Simulation summary

formula & symmetry & case & method & highest power factor over relaxation time (300 K) [×10¹⁰ W/(m K² s)] & highest power factor over relaxation time (600 K) [×10¹⁰ W/(m K² s)] & highest power factor over relaxation time (900 K) [×10¹⁰ W/(m K² s)] \\
\hline
Rb$_{2}$SrP$_{2}$O$_{7}$ & C2/c, #15 & n-type conduction & HSE06 with spin–orbit coupling & 2.9 & 8.3 & 14 \\